First-principles data

* Mg2YCu2 (I4/mmm): r²SCAN+rVV10 unit cell volume (10 atoms) 192.7 Å³
* rhombohedral ThB2C (R-3m, no. 166): r2SCAN unit cell volume (hexagonal axes) 446.4 Å³, number of atoms in the cell 36, volume per atom 12.40 Å³
* rock-salt sodium bromide (Fm-3m, no. 225): r2SCAN unit cell volume 208.8 Å³, number of formula units Z 4, volume per atom 26.10 Å³
* Heusler GaMnCo2: HSE12s (remark: doubtful) unit cell volume 228.9 Å³, number of atoms in the cell 16
* tetragonal Ru2K3OBr10 (I4/mmm, no. 139): MACE-MPA-0 (machine-learned potential) unit cell volume 1051 Å³, number of formula units Z 2
* tetragonal Sn8Al11Cd8As27 (I-4m2, no. 119): r²SCAN+rVV10 unit cell volume 2780 Å³, number of formula units Z 2
* fluorite-type platinum dialuminide (Fm-3m, no. 225): PBE unit cell volume (Z = 4) 210.1 Å³, volume per atom 17.51 Å³
* monoclinic La3PbSe3 (C2, no. 5): r²SCAN+rVV10 unit cell volume (Z = 4) 792.7 Å³
* monoclinic Ba2O5Se (C2/m, no. 12): r²SCAN0 unit cell volume (32 atoms) 593.3 Å³
* rhombohedral AlGa2InO6 (R3, no. 146): revPBE unit cell volume (hexagonal axes) 320.1 Å³, number of formula units Z 3
* monoclinic GaCuO (C2/m, no. 12): r2SCAN unit cell volume (Z = 32) 1104 Å³
* monoclinic Ni3MgAs2 (C2/m, no. 12): r2SCAN unit cell volume 329.3 Å³, number of formula units Z 4, volume per atom 13.72 Å³
* triclinic SnBe2GePAs3 (P1, no. 1): PBEsol unit cell volume 161.7 Å³, number of atoms in the cell 8, volume per atom 20.22 Å³
* Sc2O2Se (P63/mmc): r2SCAN unit cell volume 143.1 Å³, number of atoms in the cell 10
* RhIrCu (P4/nmm): r2SCAN unit cell volume 79.02 Å³, number of atoms in the cell 6
* hexagonal Hf5Te3 (P6_3/mcm, no. 193): r2SCAN unit cell volume (16 atoms) 347.4 Å³, volume per atom 21.71 Å³
* cubic InLuF6 (Fm-3m, no. 225): r2SCAN unit cell volume (32 atoms) 593.0 Å³
* tetragonal Rb2ClBr (P4/mmm, no. 123): PBEsol unit cell volume (4 atoms) 127.2 Å³
* orthorhombic Nb2LiO4 (Pnnm, no. 58): r2SCAN unit cell volume 156.7 Å³, number of formula units Z 2
* tetragonal Ag6SbNbS8 (P-4m2, no. 115): BEEF-vdW unit cell volume (Z = 1) 512.6 Å³, volume per atom 32.04 Å³
* monoclinic Au2RbCs5Ge8 (Pm, no. 6): LDA unit cell volume (16 atoms) 525.0 Å³
* Co7Ni2 (P-31m): r2SCAN unit cell volume 95.94 Å³, number of formula units Z 1, volume per atom 10.66 Å³
* rhombohedral carbon (R-3, no. 148): Tersoff (force field) unit cell volume (hexagonal axes) 134.3 Å³, number of atoms in the cell 24
* monoclinic strontium tellurate (P2/c, no. 13): r2SCAN unit cell volume 175.3 Å³, number of formula units Z 2
* trigonal InSiO3 (P-31m, no. 162): PBEsol+D3(BJ) unit cell volume (Z = 2) 133.5 Å³, volume per atom 13.35 Å³
* HgZnSeTe (P3m1): PET-OMAD-S (machine-learned potential) unit cell volume (4 atoms) 113.2 Å³
* monoclinic Y4CeS7 (Cm, no. 8): r2SCAN unit cell volume 562.1 Å³, number of atoms in the cell 24
* ScGa4AlP6 (P3m1): PET-OMat-S (machine-learned potential) unit cell volume 260.4 Å³, number of formula units Z 1, volume per atom 21.70 Å³
* KCoBr3 (P63/mmc): r²SCAN+rVV10 unit cell volume (Z = 2) 278.0 Å³, volume per atom 27.80 Å³
* Ti3Al3CN5 (P3m1): r2SCAN unit cell volume 108.9 Å³, number of atoms in the cell 12
* chalcopyrite copper gallium sulfide (I-42d, no. 122): PBEsol unit cell volume (Z = 4) 292.4 Å³
* rhombohedral KHSe (R3m, no. 160): HSE06 unit cell volume (hexagonal axes, 9 atoms) 238.2 Å³